r²SCAN gives ZrRhZnIn [F-43m] a free-carrier plasma frequency of 1.86 eV, an rms electron group velocity at E_F of 2.26 ×10⁵ m/s and a product of resistivity and mean free path of 36.5 ×10⁻¹⁶ Ω m².

r²SCAN gives In2RhSc3 [Cmmm, #65] a free-carrier plasma frequency of 2.80 eV, an rms electron group velocity at E_F of 3.29 ×10⁵ m/s, a product of resistivity and mean free path of 22.3 ×10⁻¹⁶ Ω m², a lowest plasma frequency ω_p of 2.36 eV, a maximum Drude plasma frequency of 3.01 eV and a ρ_0λ along the best axis of 19.7 ×10⁻¹⁶ Ω m².

r²SCAN predicts that Mn7Sc3B2 [R-3m, #166] has a free-carrier plasma frequency of 1.12 eV, an rms electron group velocity at E_F of 1.11 ×10⁵ m/s, a product of resistivity and mean free path of 48.0 ×10⁻¹⁶ Ω m², a lowest plasma frequency ω_p of 1.01 eV, a maximum Drude plasma frequency of 1.17 eV and a ρ_0λ along the best axis of 46.4 ×10⁻¹⁶ Ω m².

r²SCAN gives Ga2Co4Mn2C [I4/mmm, #139] a free-carrier plasma frequency of 3.35 eV, an rms electron group velocity at E_F of 5.03 ×10⁵ m/s, a product of resistivity and mean free path of 23.6 ×10⁻¹⁶ Ω m², a lowest plasma frequency ω_p of 3.19 eV, a maximum Drude plasma frequency of 3.43 eV and a ρ_0λ along the best axis of 23.4 ×10⁻¹⁶ Ω m².